First-principles data

Pd2PtBi4 [R-3m]
functional: r2SCAN
real dielectric function ε1(633 nm): -14
ε″(633 nm): 18